At the PBEsol+DMFT at 600 K with U = 11 eV level, MgCoO3 in P-1 (u: 11.0, double counting: following, bands: pbesol, kelvin: 600) shows a proportion of states on the magnetic ions at the poorer edge of the DMFT band gap, defined as 0 if the gap is absent or set by a broad band of 0.00 %.
According to PBEsol+DMFT at 600 K with J = 0.55 eV and a fixed double counting, Cr3GaC in Pm-3m (j: 0.55, double counting: fixed, bands: pbesol, kelvin: 600) has a proportion of states on the magnetic ions at the poorer edge of the DMFT band gap, defined as 0 if the gap is absent or set by a broad band of 0.00 %.
At the r2SCAN+DMFT at 600 K with a fixed double counting level, Mn$_2$RuGe in F$\bar{4}$3m, no. 216 shows a proportion of states on the magnetic ions at the poorer edge of the DMFT band gap, defined as 0 if the gap is absent or set by a broad band of 0.00 %.
According to PBEsol+DMFT at 600 K with a fixed double counting, TiTa$_4$Se$_2$S$_6$ in P6$_3$/mmc, no. 194 (double counting: fixed, bands: pbesol, kelvin: 600) has a proportion of states on the magnetic ions at the poorer edge of the DMFT band gap, defined as 0 if the gap is absent or set by a broad band of 0.00 %.
According to r2SCAN+DMFT at 600 K with a fixed double counting, MoMnP in Pnma, no. 62 (double counting: fixed, bands: r2scan, kelvin: 600) has a proportion of states on the magnetic ions at the poorer edge of the DMFT band gap, defined as 0 if the gap is absent or set by a broad band of 0.00 %.
At the r2SCAN+DMFT at 600 K with a fixed double counting level, Sc$_8$Fe$_3$Ru$_4$ in Pm$\bar{3}$m, no. 221 (double counting: fixed, bands: r2scan, kelvin: 600) shows a proportion of states on the magnetic ions at the poorer edge of the DMFT band gap, defined as 0 if the gap is absent or set by a broad band of 0.00 %.
According to r2SCAN+DMFT at 600 K with a fixed double counting, Fe3CoN in P4/mmm (double counting: fixed, bands: r2scan, kelvin: 600) has a proportion of states on the magnetic ions at the poorer edge of the DMFT band gap, defined as 0 if the gap is absent or set by a broad band of 0.00 % and an average long-lived magnetic moment of the Fe atoms from DMFT of 1.90 μB.
According to PBEsol+DMFT at 600 K with a fixed double counting, Y$_8$CoPd$_7$Sb$_8$ in F$\bar{4}$3m, no. 216 (double counting: fixed, bands: pbesol, kelvin: 600) has a proportion of states on the magnetic ions at the poorer edge of the DMFT band gap, defined as 0 if the gap is absent or set by a broad band of 0.00 %.
According to PBEsol+DMFT at 600 K with a fixed double counting, Ni$_9$Sn in P4/m, no. 83 (double counting: fixed, bands: pbesol, kelvin: 600) has a proportion of states on the magnetic ions at the poorer edge of the DMFT band gap, defined as 0 if the gap is absent or set by a broad band of 0.00 %.
According to PBEsol+DMFT at 600 K with a fixed double counting, La$_2$CoN$_3$ in Immm, no. 71 (double counting: fixed, bands: pbesol, kelvin: 600) has a proportion of states on the magnetic ions at the poorer edge of the DMFT band gap, defined as 0 if the gap is absent or set by a broad band of 0.00 %.
At the PBEsol+DMFT at 600 K with a fixed double counting level, FePt$_2$ in I4/mmm, no. 139 shows a proportion of states on the magnetic ions at the poorer edge of the DMFT band gap, defined as 0 if the gap is absent or set by a broad band of 0.00 % and an average long-lived magnetic moment of the Fe atoms from DMFT of 2.67 μB.
According to PBEsol+DMFT at 600 K with a fixed double counting, MnCuGa in P6$_3$/mmc, no. 194 has a proportion of states on the magnetic ions at the poorer edge of the DMFT band gap, defined as 0 if the gap is absent or set by a broad band of 0.00 % and an average long-lived magnetic moment of the Mn atoms from DMFT of 3.34 μB.
According to PBEsol+DMFT at 600 K with a fixed double counting, Mo$_2$GaC MAX phase has a proportion of states on the magnetic ions at the poorer edge of the DMFT band gap, defined as 0 if the gap is absent or set by a broad band of 0.00 %.
According to r2SCAN+DMFT at 600 K with a fixed double counting, Hf$_3$FeCo$_2$N in Fd$\bar{3}$m, no. 227 (double counting: fixed, kelvin: 600) has a proportion of states on the magnetic ions at the poorer edge of the DMFT band gap, defined as 0 if the gap is absent or set by a broad band of 0.00 %.
At the r2SCAN+DMFT at 600 K level, Ba3Sc2V2P2O5 in I4/mmm (double counting: following, bands: r2scan, kelvin: 600) shows a proportion of states on the magnetic ions at the poorer edge of the DMFT band gap, defined as 0 if the gap is absent or set by a broad band of 0.00 %.
At the r2SCAN+DMFT at 600 K level, Sm2Nb2O7 in Fd-3m (double counting: following, bands: r2scan, kelvin: 600) (remark: 4f levels left out) shows a proportion of states on the magnetic ions at the poorer edge of the DMFT band gap, defined as 0 if the gap is absent or set by a broad band of 0.00 %.
At the r2SCAN+DMFT at 600 K with a fixed double counting level, MoMnFe in P4122 (double counting: fixed, kelvin: 600) shows a proportion of states on the magnetic ions at the poorer edge of the DMFT band gap, defined as 0 if the gap is absent or set by a broad band of 0.00 %.
At the r2SCAN+DMFT at 600 K with a fixed double counting level, Fe3Al in Fm-3m shows a proportion of states on the magnetic ions at the poorer edge of the DMFT band gap, defined as 0 if the gap is absent or set by a broad band of 0.00 % and an average long-lived magnetic moment of the Fe atoms from DMFT of 1.16 μB.
According to PBEsol+DMFT at 600 K with a fixed double counting, Ti5Cr2C7 in P-1 (double counting: fixed, bands: pbesol, kelvin: 600) has a proportion of states on the magnetic ions at the poorer edge of the DMFT band gap, defined as 0 if the gap is absent or set by a broad band of 0.00 %.
According to PBEsol+DMFT at 600 K with a fixed double counting, CrSe2 in P-3m1 has a proportion of states on the magnetic ions at the poorer edge of the DMFT band gap, defined as 0 if the gap is absent or set by a broad band of 0.00 % and an average long-lived magnetic moment of the Cr atoms from DMFT of 2.76 μB.